Computed values

- orthorhombic AgTe2Se3 [Immm]: r2SCAN+rVV10 calculated band gap with spin-orbit coupling 0.00 eV
- monoclinic Y6SbAs2P3 [C2/m]: HSE06 calculated band gap with spin-orbit coupling 0.00 eV
- monoclinic PtCa2P2 [C2/m]: r²SCAN calculated band gap with spin-orbit coupling 0.00 eV
- cubic Al8ScLa7O24 [Pm-3m]: HSE06 calculated band gap with spin-orbit coupling 4.12 eV
- orthorhombic Np2NiLiS5 [Cmc21]: r²SCAN calculated band gap with spin-orbit coupling 0.00 eV
- rhombohedral BiY3Na4Te8 [R-3m]: r2SCAN+rVV10 calculated band gap with spin-orbit coupling 1.26 eV
- WS1.485Te0.515 [R3m], random alloy: HSE06 calculated band gap with spin-orbit coupling 1.47 eV, calculated least direct gap 2.00 eV, calculated gap bowing -0.20 eV
- monoclinic Y6AsTe2Se3 [C2/m]: r2SCAN+rVV10 calculated band gap with spin-orbit coupling 0.00 eV
- rhombohedral Rh9CrWV [R3m]: r²SCAN calculated band gap with spin-orbit coupling 0.00 eV
- hexagonal Al3IrRh2Zr3 [P-62m]: r²SCAN calculated band gap with spin-orbit coupling 0.00 eV
- tetragonal PdIr8 [I4/mmm]: r²SCAN calculated band gap with spin-orbit coupling 0.00 eV
- CaHfSb2 [R-3m]: HSE06 calculated band gap with spin-orbit coupling 0.00 eV
- cubic HfY6S8 [Fm-3m]: r²SCAN calculated band gap with spin-orbit coupling 0.00 eV
- monoclinic Bi3AsSe2 [C2/c]: HSE06 calculated band gap with spin-orbit coupling 0.00 eV
- Nb3Mo3SnGe [R3]: r²SCAN calculated band gap with spin-orbit coupling 0.00 eV
- hexagonal Ta3Bi2S6 [P63/mcm]: HSE06 calculated band gap with spin-orbit coupling 0.00 eV
- trigonal Bi2Ag5O6 [P-31m]: r²SCAN calculated band gap with spin-orbit coupling 0.00 eV
- cubic Ru4MgSb12 [Im-3]: r²SCAN calculated band gap with spin-orbit coupling 0.00 eV
- cubic SnMg3Rb4Cl12 [Im-3m]: HSE06 calculated band gap with spin-orbit coupling 4.44 eV